First-principles data

Sr2HfS4 in #139; hybrid DFT (HSE06); computed band gap 1.35 eV
CeAg3Br8 in #166; hybrid DFT (HSE06); computed band gap 0.00 eV
Zr2Mn3Ga in P63/mmc; DFT (r2SCAN); computed band gap 0.00 eV
PaV3O6 in #146; hybrid DFT (HSE06); computed band gap 1.21 eV